tetragonal NbLaO4 in I41/a, point defect Cl_O by r²SCAN with HSE06 band edges (remark: further charges may be stable) -> emission width at 300 K (hole capture at charge 0) 0.66 eV
BaSr2As2 in P-3m1, interstitial As by r²SCAN+rVV10 with HSE06 band edges -> emission width at 300 K (electron capture at charge 0) 0.30 eV
monoclinic Zr2La2O7 in C2/m, point defect F_O, site 2c at 0 0 0.5 by r²SCAN with HSE06 band edges (remark: further charges may be stable) -> emission width at 300 K (hole capture at charge 0) 0.72 eV
anhydrite (CaSO4), point defect Cl_O, site 8g at 0.17 0.51 0.25 by r²SCAN with HSE06 band edges -> emission width at 300 K (electron capture at charge 0) 0.95 eV
orthorhombic ZnMg2SeS2 in Cmc21, point defect V_Se by r²SCAN with HSE06 band edges -> emission width at 300 K (electron capture at charge +1) 0.59 eV
monoclinic Lu2O4 in C2/m, point defect C_O, site 4i at 0.4 0 0.55 by r²SCAN with HSE06 band edges -> emission width at 300 K (hole capture at charge -2) 0.61 eV
tetragonal ZnMg3O4 in P4/mmm, point defect N_O, site 1d at 0.5 0.5 0.5 by r²SCAN with HSE06 band edges -> emission width at 300 K (electron capture at charge 0) 0.61 eV
orthorhombic BaSiN2 in Cmce, point defect O_N, site 8f at 0 0.1 0.42 by r²SCAN with HSE06 band edges -> emission width at 300 K (hole capture at charge -1) 0.64 eV
rhombohedral NbLi7O6 in R3, point defect Cl_O, site 9b at 0.05 0.35 0.93 by r²SCAN with HSE06 band edges (remark: further charges may be stable; The perfect crystal gains by a distortion that a defect or a carrier set off in another calculation, so it is probably unstable at 0 K, and these numbers are for the undistorted form) -> emission width at 300 K (hole capture at charge 0) 0.72 eV
ilmenite NbLiO3, point defect V_O by r²SCAN with HSE06 band edges (remark: further charges may be stable) -> emission width at 300 K (hole capture at charge +1) 0.74 eV
monoclinic CaTa2O21P6 in C2/m, point defect Ca_Ta, site 4g at 0 0.24 0 by r²SCAN with HSE06 band edges (remark: further charges may be stable) -> emission width at 300 K (hole capture at charge -3) 0.52 eV
Er2HfS5 in Pnma, Zr on Er's site by r²SCAN with HSE06 band edges (remark: further charges may be stable) -> emission width at 300 K (hole capture at charge 0) 0.27 eV
MgZn2Te3 in Cc, Tm on Zn's site, site 4a at 0.0 0.25 0.5 by r²SCAN+rVV10 with HSE06 band edges -> emission width at 300 K (hole capture at charge -1) 0.41 eV
monoclinic InSbO4 in P21/c, point defect V_In by r²SCAN with HSE06 band edges -> emission width at 300 K (hole capture at charge -1) 0.47 eV
GeAs2-type SiP2, point defect O_P, site 4g at 0.17 0.3 0 by r²SCAN+rVV10 with HSE06 band edges -> emission width at 300 K (hole capture at charge 0) 0.39 eV
YBO2Se in Cmc21, Y vacancy by r²SCAN with HSE06 band edges -> emission width at 300 K (electron capture at charge -2) 0.47 eV
monoclinic MoLiRbO4 in Cc, point defect Mg_Li by r²SCAN with HSE06 band edges (remark: further charges may be stable) -> emission width at 300 K (hole capture at charge 0) 0.52 eV
trigonal BiI3 in P-31m, point defect V_I by r²SCAN+rVV10 with HSE06 band edges (remark: further charges may be stable) -> emission width at 300 K (hole capture at charge -1) 0.40 eV
MgCdZn2Te4 in I-42m, Cd vacancy by r²SCAN+rVV10 with HSE06 band edges -> emission width at 300 K (electron capture at charge -1) 0.29 eV
tetragonal CdBeSi2P4 in I-4, point defect As_Si, site 2d at 0 0.5 0.75 by r²SCAN with HSE06 band edges -> emission width at 300 K (hole capture at charge 0) 0.27 eV
Ba2ScO3F in I4mm, O vacancy, site 4b at 0 0.5 0.14 by r²SCAN with HSE06 band edges (remark: further charges may be stable) -> emission width at 300 K (hole capture at charge +1) 0.63 eV
La3CoWO6S3 in P63/m, S vacancy by r²SCAN with HSE06 band edges (remark: further charges may be stable) -> emission width at 300 K (hole capture at charge 0) 0.29 eV
tetragonal HgP2 in P43212, point defect Se_P, site 8b at 0.02 0.02 0.63 by r²SCAN with HSE06 band edges -> emission width at 300 K (hole capture at charge -1) 0.36 eV
Cu4Zr7S16 in R3m, V on Zr's site, site 9b at 0.16 0.84 0.39 by r²SCAN with HSE06 band edges -> emission width at 300 K (hole capture at charge -1) 0.26 eV